When C20H12Cl4N2O2 (P-1) is calculated with r²SCAN+rVV10, the effective hole mass 7° away from the [10−1] direction is 2.3 m0, the effective hole mass 13° away from the [110] direction is 21 m0 and the effective hole mass 16° away from the [1−11] direction is 37 m0.